Simulation summary

compound & symmetry & theory & average interband ε₂ between 800 and 2500 nm \\
\hline
BaMgGa₂ & P2₁/m & r2SCAN & 22 \\
MgTiCo2 & P4/mmm & r2SCAN & 21 \\
DyFe₄Al₈ & I4/mmm & r2SCAN & 33 \\
Ba₂PdAl₇ & P4̄m2 & r2SCAN & 29 \\
Sc2NiAs2 & P63/mmc & r2SCAN & 22 \\
Co₂PdSe₆ & C2/m & r²SCAN+rVV10 & 20 \\
RhPd2PtGa2 & Pmc21 & r2SCAN & 48 \\
HfZrNiSi₂ & C2/m & r2SCAN & 29 \\
Sc₂Hf₂Sn₂C & I4/mmm & r2SCAN & 18 \\
Zr₃Pd₃ZnIn₂ & Amm2 & r2SCAN & 30 \\
TiTa₄Fe₅ & P4/mmm & r2SCAN & 25 \\
BaRh & Cmcm & r2SCAN & 12 \\
Y₆GeC₂Se₃ & C2/m & r2SCAN & 8.1 \\
NdGa₂ & P6/mmm & r2SCAN & 12 \\
La₂Co₂Cl & P6̄m2 & r2SCAN & 20 \\
Ba₂MgZn₃Sn₄ & P4̄m2 & r2SCAN & 15 \\
Sr₂Zn₃AlSi₄ & P4̄m2 & r2SCAN & 15 \\
HfZr3C3N & R3m & r2SCAN & 14 \\
YNb₂Pd₉ & I4/mmm & r2SCAN & 25 \\
YIrC₂ & Amm2 & r2SCAN & 11 \\
Y₂Cu₂SnGe & P3m1 & r2SCAN & 13 \\
Zr₆C₂N & P3̄1m & r2SCAN & 21 \\
Y₃PTe₂ & C2/m & r²SCAN+rVV10 & 9.2 \\
Mn₂FePt & I4̄m2 & r2SCAN & 25 \\
Ba₂Zn₄GeSi₃ & P4̄m2 & r2SCAN & 18 \\
Sr₂Ru₃B₅ & C2 & r2SCAN & 17 \\
Y₆SnP₂Se₃ & C2/m & r2SCAN & 7.0 \\
Zr2CuGa2 & C2/m & r2SCAN & 35 \\
Ti₄SiC₂Sb & P6̄m2 & r2SCAN & 31 \\
AgTe₃ & Im3̄m & r²SCAN+rVV10 & 36 \\
Y₂RuSn₂ & Ibam & r2SCAN & 31 \\
Y2AgGe & Amm2 & r2SCAN & 23 \\